First-principles data

compound  symmetry  functional  result
BaRhZn2  R-3m  r²SCAN  principal EFG component Vzz at the Zn site 7.96 ×10²¹ V/m²; η of the EFG at Zn 0.00; magnitude of the Zn quadrupole coupling constant 23.5 MHz; Zn NQR frequency ν_NQR (highest line) 7.04 MHz
La2C2Te  C2/c, no. 15  r²SCAN  principal EFG component Vzz at the Te site 2.70 ×10²¹ V/m²; η of the EFG at Te 0.56
Ca2Y3Pt4  P21/c, no. 14  r²SCAN  principal EFG component Vzz at the Ca site 0.95 ×10²¹ V/m²; η of the EFG at Ca 0.65; magnitude of the Ca quadrupole coupling constant 0.939 MHz; Ca NQR frequency ν_NQR (highest line) 0.192 MHz
SrIrInGa  R3m, no. 160  r²SCAN  principal EFG component Vzz at the Sr site -5.56 ×10²¹ V/m²; η of the EFG at Sr 0.00; magnitude of the Sr quadrupole coupling constant 41.0 MHz; Sr NQR frequency ν_NQR (highest line) 6.83 MHz; principal EFG component Vzz at the In site 5.86 ×10²¹ V/m²; η of the EFG at In 0.00